| crystal | symmetry | system | theory | remark | result |
|---|---|---|---|---|---|
| MgGa₂Te₃Se | No. 1 | - | r²SCAN+rVV10 | - | electric field gradient V_zz at Mg -0.50 ×10²¹ V/m²; Mg-site field-gradient asymmetry parameter 0.87; unsigned quadrupole coupling constant (QCC) of Mg 2.39 MHz; highest-frequency Mg NQR line 0.646 MHz; electric field gradient V_zz at Se -21.0 ×10²¹ V/m²; Se-site field-gradient asymmetry parameter 0.79 |
| Cd2Ge2As3P | C2 | temperature: 300 | Boltzmann equation in PET-MAD, on a structure that the potential relaxed and DFT didn't | - | directionally averaged lattice contribution to the thermal conductivity at 300 K (MLFF + BTE) 7.71 W/(m K); phonon thermal conductivity in the direction of highest conductivity at 300 K from Boltzmann transport calculations with an ML potential 7.96 W/(m K); lowest principal lattice thermal conductivity (LTC) at 300 K from a phonon BTE calculation with a machine learning potential (MLP) 7.38 W/(m K); κ_ph anisotropy ratio (max/min, 300 K, MLFF + BTE) 1.08; mean phonon thermal conductivity κ_ph at 300 K for isotopically pure material (Boltzmann transport, machine-learned force field) 7.83 W/(m K); average phonon broadening relative to mode frequency at 300 K from the BTE with a machine-learning force field 1.16 % |
| Sn₄Bi₂P (tin bismuth phosphide) | No. 166 | - | r²SCAN+rVV10 | - | ε_1 at 633 nm -39; optical dielectric constant (imaginary part, 633 nm) 28 |
| AgCd₂GaTe₄ (silver cadmium gallium telluride) | No. 121 | - | r²SCAN+rVV10 | - | lattice thermal conductivity along the most conductive direction at 300 K (BTE, r2SCAN) 2.12 W/(m K) |
| Cs₂K₂Cd₄AsP₃ | No. 8 | at 0.5 GPa | PBEsol | - | min. optical phonon freq. at Γ (imag. as negative) 39.70 1/cm |
| PbTiₓGe₁₋ₓO₃ (x = 0.25)/NaSbO₃ heterojunction grown on LSAT(001) | - | - | a dielectric-dependent hybrid with spin–orbit coupling | this method failed a lab check: barrier for electrons | E_c(NaSbO₃) - E_c(PbTi₀.₂₅Ge₀.₇₅O₃) -0.950 eV |
| RbNa₂SbO₄ | No. 121 | - | RS-DDH | - | calculated minimum vertical band gap 6.198 eV |
| Li₄CuBr₅ (lithium copper bromide) | No. 160 | - | HSE06 | - | enthalpy of formation -1.5 eV per atom |
| ZnInGa₂As₃Te | No. 31 | - | r²SCAN+rVV10 | - | shear modulus G 35 GPa; E 90 GPa |
| scheelite-type zirconium silicate | - | Al_Zr, in the growth that favours it most | r²SCAN with HSE06 band edges | further charges may be stable | formation energy in the +1 charge state with the Fermi level at the valence band maximum 3.18 eV; formation energy in the 0 charge state with the Fermi level at the valence band maximum 3.65 eV; formation energy in the -1 charge state with the Fermi level at the valence band maximum 4.91 eV |
| Pb₄SSeTe₂ | No. 156 | - | PBEsol | - | effective mass of electrons 0.25 m₀ |
| Tb4IrIn | F-43m | - | r2SCAN | - | DOS at the Fermi level (SOC included) 0.57 per eV per atom |
| LuNbO4 | P2/c | - | HSE06 | - | calculated minimum vertical band gap 5.230 eV |
| Sb₂Te₅ | - | Sb_Te× (4-fold site) in a sheet, 35-atom cell | PBEsol | - | ionization potential 5.0 eV |
| Ti₅MnIr₆ intermetallic | No. 71 | - | r2SCAN | - | ⟨V_Bader⟩(Ti) 8.7 Å^3; ⟨V_Bader⟩(Mn) 10.9 Å^3; ⟨V_Bader⟩(Ir) 20.4 Å^3 |
| Bi₂GeO₅(100) on top of TlCl(110), lattice match 3 | - | - | r²SCAN+rVV10 with HSE06 band edges | - | E_v(Bi₂GeO₅) - E_v(TlCl) -1.22 eV; E_c(Bi₂GeO₅) - E_c(TlCl) 0.0415 eV |